1. CsRbSrI₄ in I4mm, no. 107: r²SCAN with spin–orbit coupling valence spin splitting 0.00 meV, conduction spin splitting 0.00 meV
2. Ag₂ZnSnTeS₃ in Cm, no. 8: r²SCAN with spin–orbit coupling valence spin splitting 13 meV, valence spin splitting coefficient α 0.51 eV Å, conduction spin splitting 12 meV, conduction spin splitting coefficient α 0.71 eV Å
3. C₆H₈N₂O₂ in P2₁/c, no. 14: r²SCAN with spin–orbit coupling valence spin splitting 0.00 meV, valence spin splitting coefficient α 0.00 eV Å, conduction spin splitting 0.00 meV, conduction spin splitting coefficient α 0.00 eV Å
4. BaCaAuN in Cmcm: r²SCAN with spin–orbit coupling valence spin splitting 0.00 meV, valence spin splitting coefficient α 0.00 eV Å, conduction spin splitting 0.00 meV, conduction spin splitting coefficient α 0.00 eV Å
5. Ra2Al2O5 in Ima2: r²SCAN with spin–orbit coupling valence spin splitting 55 meV, conduction spin splitting 0.00 meV
6. Sn3As2S6 in P-3: r²SCAN with spin–orbit coupling valence spin splitting 0.00 meV, valence spin splitting coefficient α 0.00 eV Å, conduction spin splitting 0.00 meV, conduction spin splitting coefficient α 0.00 eV Å
7. Bi(NO₃)₃ in P2₁/c, no. 14: r²SCAN with spin–orbit coupling valence spin splitting 0.00 meV, valence spin splitting coefficient α 0.00 eV Å, conduction spin splitting 0.00 meV, conduction spin splitting coefficient α 0.00 eV Å
8. KBiIn₂Cl₆ in R3, no. 146: r²SCAN with spin–orbit coupling valence spin splitting 1 meV, conduction spin splitting 100 meV, conduction spin splitting coefficient α 0.42 eV Å
9. K2Bi(IO3)5 in Aem2: r²SCAN with spin–orbit coupling valence spin splitting 0.00 meV, conduction spin splitting 60 meV, conduction spin splitting coefficient α 0.32 eV Å
10. C₁₄H₁₄O₂ in P1̄, no. 2: r²SCAN with spin–orbit coupling valence spin splitting 0.00 meV, valence spin splitting coefficient α 0.00 eV Å, conduction spin splitting 0.00 meV, conduction spin splitting coefficient α 0.00 eV Å
11. K₂HgZn₂Se₄ in C2/m, no. 12: r²SCAN with spin–orbit coupling valence spin splitting 0.00 meV, valence spin splitting coefficient α 0.00 eV Å, conduction spin splitting 0.00 meV, conduction spin splitting coefficient α 0.00 eV Å
12. TlBS₃ in P2₁/c, no. 14: r²SCAN with spin–orbit coupling valence spin splitting 0.00 meV, valence spin splitting coefficient α 0.00 eV Å, conduction spin splitting 0.00 meV, conduction spin splitting coefficient α 0.00 eV Å
13. ScInO₃ in R3̄, no. 148: r²SCAN with spin–orbit coupling valence spin splitting 0.00 meV, valence spin splitting coefficient α 0.00 eV Å, conduction spin splitting 0.00 meV, conduction spin splitting coefficient α 0.00 eV Å
14. C₇H₈Br₃N in P2₁/c, no. 14: r²SCAN with spin–orbit coupling valence spin splitting 0.00 meV, valence spin splitting coefficient α 0.00 eV Å, conduction spin splitting 0.00 meV, conduction spin splitting coefficient α 0.00 eV Å
15. C₁₃H₁₀Cl₂N₂PdS in P1̄, no. 2: r²SCAN with spin–orbit coupling valence spin splitting 0.00 meV, valence spin splitting coefficient α 0.00 eV Å, conduction spin splitting 0.00 meV, conduction spin splitting coefficient α 0.00 eV Å
16. Sr₂BeGe₂O₇ in P4̄2₁m, no. 113: r²SCAN with spin–orbit coupling valence spin splitting 1 meV, conduction spin splitting 0.00 meV
17. C₁₀H₁₆N₁₀OS₂ in P1̄, no. 2: r²SCAN with spin–orbit coupling valence spin splitting 0.00 meV, valence spin splitting coefficient α 0.00 eV Å, conduction spin splitting 0.00 meV, conduction spin splitting coefficient α 0.00 eV Å
18. Na₄Al₃Ge₃O₁₂Cl in P4̄3n, no. 218: r²SCAN with spin–orbit coupling valence spin splitting 0.00 meV, conduction spin splitting 0.00 meV
19. C₁₇H₁₆ClN₂O₂P in P1̄, no. 2: r²SCAN with spin–orbit coupling valence spin splitting 0.00 meV, valence spin splitting coefficient α 0.00 eV Å, conduction spin splitting 0.00 meV, conduction spin splitting coefficient α 0.00 eV Å
20. KBaCuBr₄ in P2₁/m, no. 11: r²SCAN with spin–orbit coupling valence spin splitting 0.00 meV, valence spin splitting coefficient α 0.00 eV Å, conduction spin splitting 0.00 meV, conduction spin splitting coefficient α 0.00 eV Å
21. C₁₀H₁₀O₃ in P1̄, no. 2: r²SCAN with spin–orbit coupling valence spin splitting 0.00 meV, valence spin splitting coefficient α 0.00 eV Å, conduction spin splitting 0.00 meV, conduction spin splitting coefficient α 0.00 eV Å
22. LiSrTeI in R3̄m, no. 166: r²SCAN with spin–orbit coupling valence spin splitting 0.00 meV, valence spin splitting coefficient α 0.00 eV Å, conduction spin splitting 0.00 meV, conduction spin splitting coefficient α 0.00 eV Å
23. C₆H₄N₈O₃ in C2/c, no. 15: r²SCAN with spin–orbit coupling valence spin splitting 0.00 meV, valence spin splitting coefficient α 0.00 eV Å, conduction spin splitting 0.00 meV, conduction spin splitting coefficient α 0.00 eV Å
24. LaAlWO₆ in P312, no. 149: r²SCAN with spin–orbit coupling valence spin splitting 23 meV, valence spin splitting coefficient α 0.20 eV Å, conduction spin splitting 3 meV, conduction spin splitting coefficient α 0.06 eV Å
25. Ag3TaBr2Cl6 in C2/m: r²SCAN with spin–orbit coupling valence spin splitting 0.00 meV, valence spin splitting coefficient α 0.00 eV Å, conduction spin splitting 0.00 meV, conduction spin splitting coefficient α 0.00 eV Å
26. NaTl(BH₄)₂ in R3̄m, no. 166: r²SCAN with spin–orbit coupling valence spin splitting 0.00 meV, valence spin splitting coefficient α 0.00 eV Å, conduction spin splitting 0.00 meV, conduction spin splitting coefficient α 0.00 eV Å
27. CaTi(BO₃)₂ in R3̄, no. 148: r²SCAN with spin–orbit coupling valence spin splitting 0.00 meV, valence spin splitting coefficient α 0.00 eV Å, conduction spin splitting 0.00 meV, conduction spin splitting coefficient α 0.00 eV Å
28. Ba₃Si₂ in P4₃2₁2, no. 96: r²SCAN with spin–orbit coupling valence spin splitting 5 meV, conduction spin splitting 5 meV
29. Bi(NO₃)(SeO₃) in C2/c, no. 15: r²SCAN with spin–orbit coupling valence spin splitting 0.00 meV, valence spin splitting coefficient α 0.00 eV Å, conduction spin splitting 0.00 meV, conduction spin splitting coefficient α 0.00 eV Å